Calculated properties

With GAM, we obtain for In<sub>4</sub>BP<sub>4</sub>Sb (No. 44) a lowest optical phonon at the zone centre (negative if imaginary) of -171.6 cm⁻¹.